DFT results

NaLiCl2 (P4/mmm) | PET-OMat-S (machine-learned potential) | energy of mixing from NaCl and LiCl in the Fm-3m structure 37.56 meV/atom